First-principles data

V2Ta3W2C7 (space group R3m)
functional: r2SCAN
crystal density: 12.56 g cm⁻³
average nearest-neighbor distance: 2.163 Å
unit-cell parameter a: 3.088 Å
c-axis length: 52.66 Å
mean bond length between the W site and its 6 nearest neighbours: 2.184 Å

orthorhombic perovskite CaOsO3
functional: r2SCAN
crystal density: 8.05 g cm⁻³
decomposition energy ΔE_d (compound minus competing phases): 86 meV atom⁻¹
E_coh: 5.71 eV/atom
density of states at the Fermi level: 0.30 per eV per atom

MgFeIrO6 (space group P-31c), T/K = 600
functional: r2SCAN+U
remark: metallic, and in good metals electrons carry most of the heat; the lattice part leaves out scattering by electrons, so may be too high
κ_ph: 2.8 W m-1 K-1
lattice contribution to thermal conductivity in the isotopically pure limit: 2.8 W m-1 K-1
phonon thermal conductivity for a grain size of 100 nm: 2.3 W m-1 K-1
phonon thermal diffusivity D_ph: 0.76 mm²/s
ρc_v: 3.70 MJ/(m³ K)
anharmonic linewidth/frequency (heat-capacity-weighted, %): 4.0

FeCoP (space group Pnma)
functional: r2SCAN
formation energy from the elements: -0.43 eV/atom

C6H2O2Br4 (space group P21/c)
functional: r2SCAN with spin–orbit coupling
spin-splitting energy ΔE (VB): 0.00 meV
valence-band spin-splitting coefficient α: 0.00 eV Å
SOC-induced conduction-band spin splitting: 0.00 meV
conduction-band spin-splitting coefficient α: 0.00 eV Å

Ba2InSnO6 (space group Fm-3m)
functional: r2SCAN
calculated band-gap energy: 0.00 eV

LaNi8 (space group R-3m), u: 4.0, double counting: fixed, bands: r2scan, kelvin: 600
functional: r2SCAN+DMFT at 600 K with U = 4 eV and a fixed double counting
magnetic-ion contribution to the states at the poorer edge of the DMFT gap (0 if there is no gap or a wide band sets it): 0.00 %

Fe3PdP (space group Pm-3m)
functional: MS-PBEl
formation energy from the elements: 0.39 eV/atom